With r2SCAN, we obtain for Cr₄SnGeC₂ in P-6m2, no. 187 a (ρλ)_max (worst transport axis) of 117 ×10⁻¹⁶ Ω m². Calculations on Ni₄Rh₄Zn in I4/mmm, no. 139 with r2SCAN yield a (ρλ)_max (worst transport axis) of 11.7 ×10⁻¹⁶ Ω m² and a transport spin polarization of 61 %. Calculations on HgTaS₂ in R-3m, no. 166 with r²SCAN+rVV10 yield a (ρλ)_max (worst transport axis) of 52.1 ×10⁻¹⁶ Ω m². Calculations on La₃Y₃MgS₈ in R-3m, no. 166 with r2SCAN yield a (ρλ)_max (worst transport axis) of 24.3 ×10⁻¹⁶ Ω m². Calculations on Ba₆Ag₂Ga in Fmmm, no. 69 with r²SCAN+rVV10 yield a (ρλ)_max (worst transport axis) of 30.7 ×10⁻¹⁶ Ω m² and a transport spin polarization of 2 %. Calculations on VCrGaN in P-3m1 with r2SCAN yield a (ρλ)_max (worst transport axis) of 52.2 ×10⁻¹⁶ Ω m². With r²SCAN+rVV10, we obtain for In₁₅SnBi₄ in P4/mmm, no. 123 a (ρλ)_max (worst transport axis) of 11.7 ×10⁻¹⁶ Ω m². With r2SCAN, we obtain for BaAgInSn₂ in I-4m2, no. 119 a (ρλ)_max (worst transport axis) of 51.4 ×10⁻¹⁶ Ω m².